First-principles data

r2SCAN gives FeRh4IrPt2 (P2/m) a resistivity times mean free path along worst axis of 22.0 ×10⁻¹⁶ Ω m².
r2SCAN gives IrCu4Zn (#65) a colour CIELAB (L*) of 83, a colour CIELAB (a*) of -1, a colour CIELAB (b*) of 3 and a colour CIELAB (C*) of 3.
r2SCAN gives Cs2KMoBrF5 (#107) ((001) biaxial strain, ε∥ = +3%, ε⊥ = 0) a lowest optical phonon at the zone centre (negative if imaginary) of 47.67 cm⁻¹.
r²SCAN+rVV10 gives C6H22Cl4N2Sn (#2) an energy above hull of 75 meV/atom, a cohesive energy of 3.71 eV/atom, a density of 1.77 g/cm³ and a formation energy with spin-orbit coupling of -0.400 eV/atom.